orthorhombic BaSr5Ag6 (Cmmm)
functional: r2SCAN meta-GGA
energy above the ground-state hull: 59 meV/atom
atomisation energy per atom: 2.58 eV/atom
DOS(E_F): 0.83 per eV per atom
Sommerfeld parameter γ from the bare DOS at E_F: 23.4 mJ/(mol K²)
volumetric mass density: 5.58 g/cm3

orthorhombic RuICl2 (Cmcm)
functional: r2SCAN+rVV10
energy above the ground-state hull: 19 meV/atom
atomisation energy per atom: 3.27 eV/atom
DOS(E_F): 0.69 per eV per atom
Sommerfeld parameter γ from the bare DOS at E_F: 6.48 mJ/(mol K²)
volumetric mass density: 4.75 g/cm3
formation energy with SOC: -0.579 eV/atom

hexagonal TiCoSi (P-62m)
functional: r2SCAN meta-GGA
energy above the ground-state hull: 115 meV/atom
atomisation energy per atom: 5.34 eV/atom
DOS(E_F): 0.28 per eV per atom
Sommerfeld parameter γ from the bare DOS at E_F: 2.01 mJ/(mol K²)
volumetric mass density: 5.83 g/cm3

cubic TmRh3C (Pm-3m)
functional: r2SCAN meta-GGA
energy above the ground-state hull: 30 meV/atom
DOS(E_F): 0.08 per eV per atom
Sommerfeld parameter γ from the bare DOS at E_F: 0.95 mJ/(mol K²)
volumetric mass density: 11.61 g/cm3